Computed values

triclinic Sc12Al11SbN24 (P1, triclinic), spin-unpolarized; DFT-HSE06; theoretical band gap E_g: 2.76 eV
cubic HfCoRhSn (F-43m, cubic); DFT-r2SCAN; on-site magnetic moment m_Co: 1.65 μB; on-site magnetic moment m_Rh: 0.41 μB; on-site magnetic moment m_Sn: 0.04 μB
tetragonal ScPt6Ga (P4/mmm, tetragonal); DFT-r2SCAN; wavelength of the dip in R(λ): 740 nm; dip reflectivity R_dip: 54 %
orthorhombic CaY4Bi5 (Immm, orthorhombic); r2SCAN+rVV10; CIE L*: 64; CIELAB red-green coordinate a*: 3; b* (CIELAB color): -5; CIE 1976 a,b chroma: 6
cubic ReTeS (F-43m, cubic); DFT-r2SCAN; average QTAIM charge of Re: 0.75 e; average QTAIM charge of Te: -0.18 e; average QTAIM charge of S: -0.58 e
zinc-blende GaSb (F-43m), Zn on Ga's site next to a vacancy of Sb; DFT-HSE06 (remark: shallow levels aren't counted); highest stable charge state: 2 e
rhombohedral SrBi2TiO6 (R3, rhombohedral); TPSSh; theoretical min. direct gap: 3.879 eV
tetragonal Mo8Pd (I4/mmm, tetragonal); PET-MAD-S 1.6 (machine-learned potential); softest optical mode frequency at q = 0 (negative if unstable): 97.04 1/cm